DFT results

DFT (r2SCAN) predicts that Ca$_{2}$Ni$_{4}$PtAs$_{3}$ (space group P$\bar{4}$m2) has a field gradient Vzz (Ca) of -0.66 ×10²¹ V/m², a field gradient's asymmetry (Ca) of 0.56, a quadrupole coupling size (Ca) of 0.649 MHz and a highest NQR line (Ca) of 0.134 MHz.
r2SCAN+rVV10 gives Sr$_{8}$Ag$_{2}$N (space group C2/m) a field gradient Vzz (Ag) of 5.74 ×10²¹ V/m², a field gradient's asymmetry (Ag) of 0.27, a field gradient Vzz (N) of 2.06 ×10²¹ V/m², a field gradient's asymmetry (N) of 0.07, a quadrupole coupling size (N) of 1.02 MHz and a highest NQR line (N) of 0.782 MHz.
DFT (r2SCAN) gives TiNb2Pd (space group P4mm) a field gradient Vzz (Ti) of 1.03 ×10²¹ V/m², a field gradient's asymmetry (Ti) of 0.00, a quadrupole coupling size (Ti) of 6.16 MHz, a highest NQR line (Ti) of 1.32 MHz, a field gradient Vzz (Pd) of -8.60 ×10²¹ V/m² and a field gradient's asymmetry (Pd) of 0.00.
DFT (r2SCAN) gives LaCu9Al4 (space group I4/mcm) a field gradient Vzz (La) of 0.55 ×10²¹ V/m², a field gradient's asymmetry (La) of 0.00, a quadrupole coupling size (La) of 2.76 MHz, a highest NQR line (La) of 0.591 MHz, a field gradient Vzz (Al) of -1.19 ×10²¹ V/m² and a field gradient's asymmetry (Al) of 0.47.
DFT (r2SCAN) predicts that MgRh$_{4}$B$_{4}$ (space group P4$_{2}$/nmc) has a field gradient Vzz (Mg) of -2.10 ×10²¹ V/m², a field gradient's asymmetry (Mg) of 0.00, a quadrupole coupling size (Mg) of 10.1 MHz, a highest NQR line (Mg) of 3.03 MHz, a field gradient Vzz (Rh) of -2.77 ×10²¹ V/m² and a field gradient's asymmetry (Rh) of 0.39.
r2SCAN+rVV10 gives RbYSnCl$_{6}$ (space group P312) a field gradient Vzz (Rb) of 0.36 ×10²¹ V/m², a field gradient's asymmetry (Rb) of 0.00, a quadrupole coupling size (Rb) of 1.17 MHz, a highest NQR line (Rb) of 0.585 MHz, a field gradient Vzz (Y) of 0.28 ×10²¹ V/m² and a field gradient's asymmetry (Y) of 0.00.
DFT (r2SCAN) predicts that Mo$_{2}$Fe$_{3}$B$_{2}$ (space group Cmmm) has a field gradient Vzz (Mo) of -2.82 ×10²¹ V/m², a field gradient's asymmetry (Mo) of 0.15, a quadrupole coupling size (Mo) of 1.50 MHz, a highest NQR line (Mo) of 0.449 MHz, a field gradient Vzz (B) of -0.25 ×10²¹ V/m² and a field gradient's asymmetry (B) of 0.44.
DFT (r2SCAN) gives LaPtSnH2 (space group P63/mmc) a field gradient Vzz (H) of 0.77 ×10²¹ V/m², a field gradient's asymmetry (H) of 0.00, a quadrupole coupling size (H) of 0.053 MHz and a highest NQR line (H) of 0.040 MHz.
DFT (r2SCAN) gives Pb(HF2)2 (space group Fddd) a field gradient Vzz (Pb) of 2.95 ×10²¹ V/m², a field gradient's asymmetry (Pb) of 0.88, a field gradient Vzz (H) of 0.89 ×10²¹ V/m², a field gradient's asymmetry (H) of 0.00, a quadrupole coupling size (H) of 0.061 MHz and a highest NQR line (H) of 0.046 MHz.
r2SCAN+rVV10 gives UOBr$_{4}$ (space group I4/m) a field gradient Vzz (Br) of 12.8 ×10²¹ V/m², a field gradient's asymmetry (Br) of 0.19, a quadrupole coupling size (Br) of 95.3 MHz and a highest NQR line (Br) of 47.9 MHz.
DFT (r2SCAN) gives La2Ni3IrGa4 (space group P-4m2) a field gradient Vzz (La) of 0.89 ×10²¹ V/m², a field gradient's asymmetry (La) of 0.47, a quadrupole coupling size (La) of 4.45 MHz and a highest NQR line (La) of 0.932 MHz.
DFT (r2SCAN) predicts that Sc4HfAg3 (space group P4/mmm) has a field gradient Vzz (Hf) of 9.26 ×10²¹ V/m², a field gradient's asymmetry (Hf) of 0.00, a quadrupole coupling size (Hf) of 754 MHz and a highest NQR line (Hf) of 162 MHz.
DFT (r2SCAN) gives Co$_{2}$N (dicobalt nitride) (space group P$\bar{3}$1m) a field gradient Vzz (Co) of 2.66 ×10²¹ V/m², a field gradient's asymmetry (Co) of 0.83, a quadrupole coupling size (Co) of 27.1 MHz and a highest NQR line (Co) of 5.37 MHz.
r2SCAN+rVV10 gives Cs2GeSe4 (space group C2/m) a field gradient Vzz (Ge) of -8.40 ×10²¹ V/m², a field gradient's asymmetry (Ge) of 0.31, a quadrupole coupling size (Ge) of 39.8 MHz and a highest NQR line (Ge) of 6.58 MHz.
r2SCAN+rVV10 gives Ba4Se2BrCl (space group P2/m) a field gradient Vzz (Br) of -2.00 ×10²¹ V/m², a field gradient's asymmetry (Br) of 0.28, a quadrupole coupling size (Br) of 15.0 MHz, a highest NQR line (Br) of 7.58 MHz, a field gradient Vzz (Cl) of -0.65 ×10²¹ V/m² and a field gradient's asymmetry (Cl) of 0.35.
r2SCAN+rVV10 gives Na2LiTaSe4 (space group P-42m) a field gradient Vzz (Na) of -1.00 ×10²¹ V/m², a field gradient's asymmetry (Na) of 0.16, a quadrupole coupling size (Na) of 2.52 MHz, a highest NQR line (Na) of 1.27 MHz, a field gradient Vzz (Li) of -0.044 ×10²¹ V/m² and a field gradient's asymmetry (Li) of 0.00.
DFT (r2SCAN) predicts that Hf$_{4}$CuP (space group P4/mcc) has a field gradient Vzz (Hf) of 7.74 ×10²¹ V/m², a field gradient's asymmetry (Hf) of 0.68, a quadrupole coupling size (Hf) of 631 MHz, a highest NQR line (Hf) of 129 MHz, a field gradient Vzz (Cu) of 3.92 ×10²¹ V/m² and a field gradient's asymmetry (Cu) of 0.00.
DFT (r2SCAN) predicts that Hf$_{2}$Co$_{2}$Ni (space group Immm) has a field gradient Vzz (Hf) of -9.88 ×10²¹ V/m², a field gradient's asymmetry (Hf) of 0.15, a quadrupole coupling size (Hf) of 805 MHz, a highest NQR line (Hf) of 172 MHz, a field gradient Vzz (Co) of 1.07 ×10²¹ V/m² and a field gradient's asymmetry (Co) of 0.43.
r2SCAN+rVV10 predicts that LaCeSe$_{3}$ (space group Pnma) has a field gradient Vzz (La) of -6.94 ×10²¹ V/m², a field gradient's asymmetry (La) of 0.31, a quadrupole coupling size (La) of 34.6 MHz and a highest NQR line (La) of 7.33 MHz.
r2SCAN+rVV10 predicts that LaTeI (space group Pmmn) has a field gradient Vzz (La) of -2.40 ×10²¹ V/m², a field gradient's asymmetry (La) of 0.45, a quadrupole coupling size (La) of 12.0 MHz, a highest NQR line (La) of 2.51 MHz, a field gradient Vzz (Te) of 2.31 ×10²¹ V/m² and a field gradient's asymmetry (Te) of 0.48.
r2SCAN+rVV10 predicts that Ca12Bi4N3Se (space group Im-3m) has a field gradient Vzz (Bi) of -4.80 ×10²¹ V/m², a field gradient's asymmetry (Bi) of 0.00, a quadrupole coupling size (Bi) of 49.0 MHz, a highest NQR line (Bi) of 8.17 MHz, a field gradient Vzz (N) of -2.35 ×10²¹ V/m² and a field gradient's asymmetry (N) of 0.00.
r2SCAN+U predicts that Ba$_{2}$CaCuNi$_{2}$F$_{14}$ (space group C2/c) has a field gradient Vzz (Ba) of 4.64 ×10²¹ V/m², a field gradient's asymmetry (Ba) of 0.11, a quadrupole coupling size (Ba) of 26.5 MHz, a highest NQR line (Ba) of 13.3 MHz, a field gradient Vzz (Ca) of -2.26 ×10²¹ V/m² and a field gradient's asymmetry (Ca) of 0.77.
DFT (r2SCAN) gives Sr2Cu2Ag (space group Immm) a field gradient Vzz (Sr) of 3.59 ×10²¹ V/m², a field gradient's asymmetry (Sr) of 0.85, a quadrupole coupling size (Sr) of 26.4 MHz, a highest NQR line (Sr) of 4.14 MHz, a field gradient Vzz (Cu) of 5.21 ×10²¹ V/m² and a field gradient's asymmetry (Cu) of 0.43.
DFT (r2SCAN) gives Ti8TaNb6 (space group R-3) a field gradient Vzz (Ta) of -9.18 ×10²¹ V/m², a field gradient's asymmetry (Ta) of 0.00, a quadrupole coupling size (Ta) of 704 MHz, a highest NQR line (Ta) of 151 MHz, a field gradient Vzz (Nb) of 6.30 ×10²¹ V/m² and a field gradient's asymmetry (Nb) of 0.45.